- BiGaAsO6 [P-31c, trigonal]: r2SCAN electronic density of states at the Fermi level N(EF) 0.22 per eV per atom
- ZnGa3Al [P-1, triclinic]: r2SCAN electronic density of states at the Fermi level N(EF) 0.31 per eV per atom
- TbSb2 [Cmce]: r²SCAN+rVV10 electronic density of states at the Fermi level N(EF) 0.25 per eV per atom
- FeRh5Pt6 [Immm, orthorhombic]: r2SCAN electronic density of states at the Fermi level N(EF) 1.19 per eV per atom